First-principles data

HSE06 with independent particles run on Cu3ScS3 (space group #148) finished: electronic permittivity by independent particles on HSE06's bands = 8.03, absorption coefficient at 193 nm on HSE06's bands = 69.14 per μm